cubic Rb2NaCoH6 (Fm-3m)
functional: DFT-r2SCAN
mean atoms-in-molecules (AIM) basin volume for Rb: 25.3 Å3
mean atoms-in-molecules (AIM) basin volume for Na: 10.7 Å3
mean atoms-in-molecules (AIM) basin volume for Co: 11.6 Å3
mean atoms-in-molecules (AIM) basin volume for H: 10.2 Å3

cubic PrCu3Fe4O12 (Im-3)
functional: r2SCAN+U
remark: 4f levels left out
energy above the hull (EAH): 0.0 meV/atom
density ρ: 6.09 g cm⁻³
total mag. moment w/o 4f contribution: 0.00 μB per formula unit

CaLaCu2 (P63/mmc)
functional: DFT-r2SCAN
lightness (L*): 76
redness (a*): 7
color parameter b*: 7
chroma (C*ab): 10

tetragonal Ca5Zn2Ga (I4/mcm)
functional: DFT-r2SCAN
ρλ product along the least favorable axis: 43.2 ×10⁻¹⁶ Ω m²
degree of spin polarization of the current: 20 %

tetragonal Sn2AsSe (I41/amd)
functional: r2SCAN+rVV10
theoretical Eg: 0.0 eV

Ta6WRu3 (P21/m)
functional: DFT-r2SCAN
average volume per atom: 16 Å³ per atom

orthorhombic SrCaMgSbP (Cmc21)
functional: r2SCAN+SOC
remark: The undoped crystal's own electrons and holes change the coefficient by 10 μV/K or more up to 10¹⁸ per cm³ at 900 K, and the second set's often at heavier doping and lower temperature too. Those values hang on the gap, and on giving electrons and holes the same relaxation time. r2SCAN usually makes a gap too narrow. HSE06 gives these bands a gap of 1.39 eV
intrinsic carrier concentration ni at T = 600 K: 6.3e+14 cm^-3
intrinsic carrier concentration ni at T = 900 K: 5.6e+16 cm^-3

orthorhombic CsMg2Zn2As3 (Pmmm)
functional: HSEsol
theoretical Eg: 1.4 eV

trigonal Mo2Tc (P-3m1)
functional: linear response in r2SCAN
total EPC strength: 1.63

Ti2Pt2S3Se5 (Pm), +2.25% uniaxial strain along [001], other dimensions held
functional: r2SCAN+D3(BJ)
lowest ω_opt(Γ) (< 0 if imaginary): -66.39 1/cm

monoclinic Cu2GeTe3 (Cc), (13-1) facet
functional: r2SCAN+rVV10
γ_surf: 0.5 J/m^2

tetragonal MgAl2Se4 (I-42m)
functional: r2SCAN+rVV10
formation energy: -1.1 eV atom⁻¹